DFT results

* orthorhombic Ir2V3Ti3 (space group Pmm2, No. 25): DFT (r2SCAN) average volume per atom 14.5 Å³/atom
* Sm2Mo2O7 (space group I41/a): r²SCAN+U electron DOS effective mass 1.1 m_0, effective DOS Nc (T = 300 K) 2.8e+19 cm^-3, energy difference from the first conduction band to the next with the same spin 0.43 eV, energy separation to the opposite-spin conduction band minimum 1.31 eV, hole effective mass mh* 1.9 m_0, mdh* 3.7 m_0
* CaLa3Fe (space group Pm-3m): DFT (r2SCAN) Ca-3d N(EF) per eV per Ca atom 0.45, La-5d N(EF) per eV per La atom 0.98, La-4f N(EF) per eV per La atom 0.10, Fe-3d N(EF) per eV per Fe atom 0.36
* orthorhombic MoBiO4 (space group Cmcm, No. 63), (1 0 2) facet, outermost layer O (out of MoBiO4), subsurface BiMoO3 (out of MoBiO4) and MoBiO4: DFT (r2SCAN) outward relaxation of surface O atoms relative to the slab center 0.44 Å
* tetragonal InAg8 (space group I4/mmm, No. 139): DFT (r2SCAN) electric field gradient Vzz at In 1.58 ×10²¹ V/m², In quadrupolar asymmetry parameter ηQ 0.00, abs(CQ) for In 29.5 MHz, highest zero-field quadrupole resonance frequency of the In nuclei 4.91 MHz
* cubic Pt4CuSe8 (space group F-43m, No. 216): DFT (r2SCAN) lightness in the CIE L*a*b* color space 73, CIELAB a* -2, CIELAB b* -4, CIELAB chroma C* 5
* Te52Sb31Ge17 glass: r²SCAN with HSE06's shift (remark: a learned potential made the glass) refractive index n at λ = 1550 nm 5.291
* orthorhombic ordered In1.5Al0.5PN (space group Cmm2, No. 35): DFT (r2SCAN) formation energy per atom -0.27 eV atom⁻¹
* orthorhombic Hg2Cd5S6Se (space group Imm2, No. 44), under uniaxial strain of +1% in the [100] direction: PET-OMat-S (machine-learned potential) lowest q = 0 optical phonon frequency ν_opt (minus sign if imaginary) 23.84 1/cm
* monoclinic Bi2Ba2S5 (space group C2/m, No. 12), electrons as charge carriers: HSE06 + SOC highest power factor normalised by the relaxation time at room temperature 13 ×10¹⁰ W/(m K² s), highest power factor normalised by the relaxation time at 600 K 27 ×10¹⁰ W/(m K² s), highest power factor normalised by the relaxation time at 900 K 38 ×10¹⁰ W/(m K² s)
* P6/mmm ScB2(0001)/Pmc21 ScAlN2(010) [wurtzite (10-10)] interface: r²SCAN+rVV10 with HSE06 band edges (remark: this method failed a lab check: a barrier's change between two metals on one substrate) electron injection barrier 1.87 eV, hole injection barrier 2.34 eV
* cinnabar (HgS) (space group P3221), Ag on Hg's site: hybrid DFT (HSE06) ZPL energy for electron capture by the 0 charge state 1.70 eV, lattice relaxation energy for electron capture by the 0 charge state 0.38 eV, average vibrational quantum for electron capture by a centre of charge 0 20 meV, Huang–Rhys factor (lower bound) for electron capture in the 0 charge state 19.3, classical nonradiative multiphonon (NMP) barrier for electron capture in charge state 0 1.13 eV, emission maximum assuming radiative electron capture by a center of charge 0 1.32 eV
* tetragonal Al2GaNi3 (space group P4/mmm, No. 123): DFT (r2SCAN) bulk modulus B0 178 GPa
* orthorhombic BeCdTe2 (space group Pna21, No. 33): r²SCAN+rVV10 cV(298 K) 0.241 kJ/(kg K)
* TlSrSbI6 (space group P312): r²SCAN+rVV10 mean Bader effective charge QB of Tl 0.63 e, mean Bader effective charge QB of Sr 1.54 e, mean Bader effective charge QB of Sb 1.08 e, mean Bader effective charge QB of I -0.54 e
* monoclinic Bi2PtNiO8 (space group P2/m, No. 10): DFT-PBEsol degree of spin polarisation around EF -10.61 %, largest local spin magnetic moment μ_spin 0.804 Bohr magnetons
* Pu2C3-type Y2C3, holes: r²SCAN + SOC (remark: The undoped crystal's own electrons and holes change the coefficient by 10 μV/K or more up to 10²¹ per cm³ at 300 K, up to 10²¹ at 600 K and up to 10²¹ at 900 K, and the second set's often at heavier doping and lower temperature too. Those values, of which some even have their sign reversed, hang on the overlap, and on giving electrons and holes the same relaxation time. r2SCAN can close a real gap. HSE06 gives these bands no gap) S (900 K, doping 1e+18 cm⁻³) -20 μV K⁻¹, S (900 K, doping 1e+19 cm⁻³) -20 μV K⁻¹, S (900 K, doping 1e+20 cm⁻³) -17 μV K⁻¹, S (900 K, doping 1e+21 cm⁻³) 6 μV K⁻¹
* tetragonal NiCo2W (space group P4/mmm, No. 123), using the TiCo2Ni cell parameters: MACE-MPA-0 (machine-learned potential) lowest q = 0 optical phonon frequency ν_opt (minus sign if imaginary) 128.3 1/cm
* C13H11ClCuN3 (space group Cmc21), C vacancy, site 8b at 0.18 0.49 0.23, in equilibrium with the phases into which the crystal would decompose: r²SCAN+rVV10 with HSE06 band edges defect formation enthalpy with the Fermi energy at midgap 0.17 eV
* Fd-3m ZrW2(100) deposited on I41md NbAs(001): r²SCAN+rVV10 shortest interatomic distance across the interface 2.42 Å
* Ca6N3Br2Cl (space group P-3m1): DFT (r2SCAN) energy above hull (E_hull) 1 meV atom⁻¹, cohesive energy (E_coh) 4.27 eV atom⁻¹, ρ 3.33 g/cm³
* orthorhombic ZnCu5Pd2 (space group Pbam, No. 55): DFT (r2SCAN) Re εr at 633 nm wavelength -14, imaginary part of the dielectric constant at a wavelength of 633 nm 15
* monoclinic Zn6Au2Rh (space group C2/m, No. 12): DFT (r2SCAN) stiffness coefficient c11 201 GPa, stiffness coefficient c12 105 GPa, stiffness coefficient c13 88.3 GPa, stiffness coefficient c22 172 GPa, stiffness coefficient c23 149 GPa, stiffness coefficient c33 172 GPa
* LiMnRuO6 (space group C2): DFT (r2SCAN) number of 3d electrons per manganese atom in filled states 4.8, occupied Mn 3d band centre relative to the VBM -3.55 eV, number of 4d electrons per ruthenium atom in filled states 5.3, occupied Ru 4d band centre relative to the VBM -5.21 eV, number of 2p electrons per oxygen atom in filled states 4.7, occupied O 2p band centre relative to the VBM -3.20 eV
* orthorhombic NiY2BaO5 (space group Immm, No. 71): DFT (r2SCAN) ⟨μ_spin(Ni)⟩ including induced moments 1.91 Bohr magnetons
* double perovskite TaScBa2O6, N(O) defect: r²SCAN with HSE06 band edges number of unpaired electrons in the +1 charge state 2, number of unpaired electrons in the 0 charge state 1, number of unpaired electrons in the -1 charge state 0.00
* hexagonal ZnSrSi (space group P-6m2, No. 187): DFT (r2SCAN) lightness in the CIE L*a*b* color space 74, CIELAB a* -3, CIELAB b* 25, CIELAB chroma C* 25
* rhombohedral Pr7BBr12 (space group R-3, No. 148): hybrid DFT (HSE06) (remark: 4f levels left out) theoretical band-gap energy 0.00 eV
* L11 CuNi: DFT (r2SCAN) avg. Bader vol. (Ni) 11.1 Å^3, avg. Bader vol. (Cu) 10.7 Å^3
* monoclinic Pu2CeTl3S6 (space group C2/m, No. 12): r²SCAN+rVV10 absolute local spin moment on Ce including SOC 1.00 Bohr magnetons, absolute local spin moment on Pu including SOC 4.53 Bohr magnetons, net spin magnetisation including spin-orbit coupling 10.68 μB per formula unit
* tetragonal CaAgRbH4 (space group I4mm, No. 107): DFT-PBEsol lowest q = 0 optical phonon frequency ν_opt (minus sign if imaginary) -586.8 1/cm, mean high-frequency relative permittivity 5.046, long-wavelength index of refraction (isotropic average) 2.246, Δn (ne − no) -0.326
* monoclinic Ag2CeCs2S4 (space group C2/m, No. 12): r²SCAN+rVV10 energy above hull (E_hull) 0.0 meV atom⁻¹, cohesive energy (E_coh) 4.06 eV atom⁻¹, ρ 5.13 g/cm³